r²SCAN+rVV10 with HSE06 band edges run on CsCuS4 (P2_12_12_1, no. 19), Cu vacancy, in the growth that favours it most (remark: From another starting structure this defect rearranged the whole cell, so a lower form exists, its energies are upper limits, and its levels may be wrong) finished: formation energy with Fermi level in mid gap = 0.08 eV
r²SCAN+rVV10 with HSE06 band edges run on TiSnO3 (P2_1/m, no. 11), Sb on the Sn site, in the growth that favours it most (remark: further charges may be stable) finished: formation energy with Fermi level in mid gap = 0.84 eV
r²SCAN+rVV10 with HSE06 band edges run on GaAl2Sb3 (Cc, no. 9), Al vacancy, site 4a at 0.0 0.42 1.0, in the growth that favours it most (remark: further charges may be stable) finished: formation energy with Fermi level in mid gap = 1.75 eV
r²SCAN+rVV10 with HSE06 band edges run on BaAgSb (P63/mmc), La on Ba's site, in the growth that favours it most finished: formation energy with Fermi level in mid gap = 0.73 eV